Task: estimate the r2SCAN+rVV10 result for Tl₃Ce₂PaS₆ [C2/m, No. 12].
Answer: calculated band gap of the insulating spin channel 2.41 eV

Q: What does r2SCAN meta-GGA give for SrPdP [I4₁md, No. 109]?
A: The CIE 1976 lightness is 73, the CIELAB a* is -2, the CIE b* is 13 and the CIELAB chroma is 13.